DFT results

* WMoIrCo (Pmmm), +1.2% biaxial strain in the (001) plane: DFT (PBEsol) lowest optical phonon at the zone centre (negative if imaginary) 122.0 cm⁻¹
* Ca4SiP4 (P42/nmc), at 300 K: DFT (r2SCAN) lattice thermal conductivity (a) 5.1 W/(m K), lattice thermal conductivity (b) 5.1 W/(m K), lattice thermal conductivity (c) 4.0 W/(m K)
* trigonal AlScYN3 (P3m1), +2% uniaxial strain along [0001]: DFT (PBEsol) lowest optical phonon at the zone centre (negative if imaginary) 136.9 cm⁻¹, mean lattice thermal conductivity at 300 K 7.271 W/(m K), lattice thermal conductivity across the c axis at 300 K 7.639 W/(m K), lattice thermal conductivity along the c axis at 300 K 6.536 W/(m K), mean lattice thermal conductivity at 300 K with a single isotope of each element 7.272 W/(m K)
* hexagonal AlNiLa3S7 (P63), (11-20) facet, half a layer of S termination above half a layer of Ni2Al2S2, half a layer of S and La, from the bulk band edges: hybrid DFT (HSE06) surface electron affinity 3.25 eV